## manganese metavanadate (C2/m, #12)
r²SCAN+U results
unit cell volume: 675.7 Å³
number of atoms in the cell: 36

## ZrTaSi2PS (P4/nmm)
DFT-r2SCAN results
unit cell volume (12 atoms): 193.8 Å³

## Cs3KH3Br (Pmmm, #47)
PET-MAD-S 1.6 (machine-learned potential) results
unit cell volume (Z = 1): 289.0 Å³

## Te2P2S (R-3m, #166)
HSE06+D3 results
unit cell volume (hexagonal axes, 15 atoms): 338.6 Å³

## Rb2NaSbO4 (I-4)
DFT-r2SCAN results
unit cell volume (16 atoms): 314.4 Å³

## ScGaN2 (P2/m, #10)
DFT-r2SCAN results
unit cell volume: 125.2 Å³
number of formula units Z: 3

## KMgP (P4/nmm, #129)
DFT-PBEsol results
unit cell volume: 146.7 Å³
number of atoms in the cell: 6
volume per atom: 24.44 Å³

## perovskite KMgF3 (Pm-3m)
rSCAN results
unit cell volume: 62.63 Å³
number of atoms in the cell: 5

## CaZrFe4 (F-43m, #216)
MACE-MPA-0 (machine-learned potential) results
unit cell volume (Z = 4): 370.0 Å³

## hexagonal Ge2Sb2Te5 (P-3m1)
r²SCAN+D4 results
unit cell volume: 271.3 Å³
number of formula units Z: 1
volume per atom: 30.15 Å³

## HgBe14S15 (I-4, #82)
DFT-r2SCAN results
unit cell volume: 904.8 Å³
number of formula units Z: 2
volume per atom: 15.08 Å³

## Na2HgSiS4 (I-4, #82)
r²SCAN+rVV10 results
unit cell volume: 380.2 Å³
number of atoms in the cell: 16